Calculated properties

r2SCAN+rVV10 predicts that Y2PbTe4 (space group C2/m) has a unit-cell volume of 495.6 Å³ and a number of atoms in the cell of 14.

DFT-r2SCAN predicts that PtMoNb14 (space group P4/mmm) has a unit-cell volume (16 atoms) of 281.0 Å³.

DFT-PBEsol predicts that PbV3O8 (space group Cmmm) has a unit-cell volume of 259.4 Å³, a number of atoms in the cell of 24 and a volume per atom of 10.81 Å³.

DFT-r2SCAN predicts that RbCdScTe3 (space group Cmcm) has a unit-cell volume of 826.6 Å³, a number of atoms in the cell of 24 and a volume per atom of 34.44 Å³.

vdW-DF3-opt1 predicts that AlAgNiTi (space group F-43m) has a unit-cell volume of 227.2 Å³ and a number of atoms in the cell of 16.

r2SCAN-L predicts that Ga6Al2Y (space group P6/mmm) has a unit-cell volume (9 atoms) of 166.3 Å³ and a volume per atom of 18.48 Å³.

DFT-PBE gives Al2YLaO6 (space group I-42m) a unit-cell volume of 214.9 Å³ and a number of formula units Z of 2.

DFT-r2SCAN predicts that cubic perovskite barium titanium oxide has a unit-cell volume of 64.41 Å³ and a number of atoms in the cell of 5.

DFT-HSE06 gives InTlSeBr6 (space group I-4) a unit-cell volume (18 atoms) of 590.8 Å³ and a volume per atom of 32.82 Å³.

SevenNet-l3i5 (machine-learned potential) gives InFe7CN (space group F-43m) a unit-cell volume of 441.2 Å³, a number of formula units Z of 4 and a volume per atom of 11.03 Å³.

DFT-HSE06 predicts that RuNb2 (space group Fmmm) has a unit-cell volume of 195.9 Å³ and a number of atoms in the cell of 12.

r2SCAN+D4 gives bismuth dichloride (space group Ccce) a unit-cell volume (Z = 8) of 699.4 Å³.